Simulation summary

Crystal	Symmetry	Functional	Elastic modulus c11 [GPa]	Elastic modulus c12 [GPa]	Elastic modulus c13 [GPa]	Elastic modulus c33 [GPa]	Elastic modulus c44 [GPa]	Elastic modulus c66 [GPa]
SrPd4As3	P4/mmm, No. 123	r2SCAN	163	66.6	85.9	145	34.5	23.5